Simulation summary

DFT-PBE run on HfSiO4 (C2, no. 5) finished: volume of the unit cell (24 atoms) = 489.3 Å³, volume per atom = 20.39 Å³
DFT-r2SCAN run on Nb4Fe2NiPtSn4 (I-4, no. 82) finished: volume of the conventional unit cell = 438.4 Å³, number of atoms in the cell = 24
PET-OMAD-S (machine-learned potential) run on In2GaAlS6 (P-6m2) finished: volume of the unit cell = 206.9 Å³, number of atoms in the cell = 10, volume per atom = 20.69 Å³
PET-OMat-S (machine-learned potential) run on Sr2AgTl (P2_1/m, no. 11) (remark: doubtful: it relaxed to a cell whose proportions differ from the given one's by over 8%) finished: conventional cell volume (Z = 2) = 278.9 Å³, volume per atom = 34.86 Å³
DFT-r2SCAN run on CsLaGe2O6 (P4/mmm) finished: conventional cell volume (10 atoms) = 119.7 Å³
DFT-r2SCAN run on SbF3 (Ama2, no. 40) finished: unit cell volume (16 atoms) = 262.6 Å³
DFT-r2SCAN run on huntite-type LaSc3(BO3)4 finished: volume of the unit cell (hexagonal axes) = 667.2 Å³, number of atoms in the cell = 60
vdW-DF3-opt2 run on ScF3 (Pm-3m) finished: cell volume V = 65.72 Å³, number of formula units Z = 1
WC run on In2AsSb (P3m1) finished: cell volume (4 atoms) = 124.9 Å³
revPBE run on SrZn2AsSb (P3m1, no. 156) finished: cell volume = 132.7 Å³, number of atoms in the cell = 5, volume per atom = 26.54 Å³
DFT-r2SCAN run on Sr7La (Fm-3m, no. 225) finished: unit cell volume (32 atoms) = 1748 Å³
EAM (force field) run on TiAl (P-6m2) finished: cell volume (2 atoms) = 35.23 Å³
PET-OMat-S+D3(BJ) (machine-learned potential) run on ScSbSe3 (P2_1/m, no. 11) finished: unit cell volume (10 atoms) = 255.6 Å³, volume per atom = 25.56 Å³
BLYP run on Ba2TiO4 (P21/c) finished: unit cell volume (28 atoms) = 531.2 Å³
DFT-PBEsol run on Sc3Sb (Pm-3m, no. 221) finished: cell volume V = 87.00 Å³, number of atoms in the cell = 4, volume per atom = 21.75 Å³
vdW-DF-C09 run on hcp Mg (P63/mmc) finished: unit cell volume (2 atoms) = 45.06 Å³
DFT-HSE06 run on Ba2HfS4 (I4/mmm, no. 139) finished: cell volume = 382.2 Å³, number of atoms in the cell = 14, volume per atom = 27.30 Å³
PBEsol+D3(BJ) run on CuInTe2 (R3m, no. 160) finished: unit cell volume (hexagonal axes, Z = 3) = 340.6 Å³
DFT (LDA) run on YPd5Hg2 (I4/mmm, no. 139) finished: volume of the conventional unit cell = 262.7 Å³, number of atoms in the cell = 16
r2SCAN+rVV10 run on Pt3Rh (P-6m2) finished: cell volume V = 59.57 Å³, number of atoms in the cell = 4
DFT-r2SCAN run on Y3Sc2GaN6 (P2/m, no. 10) finished: unit cell volume (Z = 1) = 156.1 Å³, volume per atom = 13.01 Å³
DFT-PBEsol run on SrAl2O4 (C2, no. 5) finished: unit cell volume = 385.3 Å³, number of atoms in the cell = 28
DFT (LDA) run on ordered In0.5Ga0.5P0.5As0.5 (P222_1, no. 17) finished: unit-cell volume (8 atoms) = 187.3 Å³
DFT-r2SCAN run on LiTe2 (P-3m1, no. 164) finished: unit-cell volume (Z = 1) = 78.24 Å³